Simulation summary

At the r2SCAN with HSE06 band edges level, a C dopant on a Ga site in β-gallium oxide (site multiplicity 4, Wyckoff letter i, coordinates 0.09, 0, 0.29) (remark: further charges may be stable) shows a (0/+1) charge transition level below the CBM of 0.03 eV. According to r2SCAN+U, NaAg3PbNiO6 (P312) has a ΔH_f of -0.78 eV/atom. According to r2SCAN+rVV10, BaTe2 (I4/mcm) has an average Ba vibrational frequency ω_av of 83 cm^-1 and an average Te vibrational frequency ω_av of 88 cm^-1. At the SevenNet-l3i5 (machine-learned potential) level, ZnTlN3O6 (R3) shows a shear modulus (VRH average) of 10.84 GPa, an E_Hill of 28.77 GPa, a stiffness matrix element C11 of 47.83 GPa, a stiffness matrix element C12 of 20.41 GPa, a stiffness matrix element C13 of 16.87 GPa and a stiffness matrix element C33 of 45.62 GPa. At the HSE06 level, Lu3ScIn4 (I4/mmm) shows a volume of 24.5 Å³/atom. At the PBEsol+D3(BJ) level, Zn5CdGeO8 (Immm) (remark: doubtful) shows a harmonic average of the effective mass of holes over crystal directions of 0.751 m0. At the r2SCAN, harmonic level, the Er-Co-Al compound ErCoAl3 (Pnma) shows a maximum phonon energy ħω_max (r²SCAN) of 403 cm^-1, a lowest cell-doubling phonon frequency (r2SCAN, negative if imaginary) of 41 cm^-1, a ratio of upper to lower edge energy of the lowest-energy phonon gap with the r2SCAN meta-GGA (taken as 1 if gapless) of 1.03 and a r2SCAN harmonic volumetric specific heat at 298 K of 2.181 MJ/(m³·K). According to r2SCAN+rVV10, Rb3PmAc2Se6 (rubidium promethium actinium selenide) (C2/m) (remark: 4f levels left out) has an E_hull of 6 meV per atom and a ρ_calc of 5.33 g/cm^3. At the r2SCAN level, SrCo4Sb12 (Im-3) shows a plasma frequency ω_p of 2.29 eV, an rms band velocity at the Fermi level of 3.68 ×10⁵ m/s, an electrical resistivity times electron MFP of 36.6 ×10⁻¹⁶ Ω m² and a charge-current spin polarization P_j of 100 %. At the DD-RSH-CAM level, a N vacancy defect in C7H7NO6Sr (P-1) shows a (0/+1) charge transition level below the CBM of 5.58 eV, a (−1/0) charge transition level above the VBM of 4.10 eV and a (−1/0) charge transition level below the CBM of 2.63 eV. At the r2SCAN level, CsCl-type TiTc shows a scattering efficiency of the most intense Raman band of 0 ×10⁻⁹ per cm per sr and a total Raman scattering efficiency S of 0 ×10⁻⁹ per cm per sr. According to r2SCAN, garnet-type Sr3Y2Ge3O12 has an optical permittivity ε_opt of 3.36, an ionic dielectric constant of 7.17, an optical index n of 1.83, a birefringence δ of 0.000, a R (below E_g) of 0.086 and an optical polarizability of 29.6 Å³ per formula unit.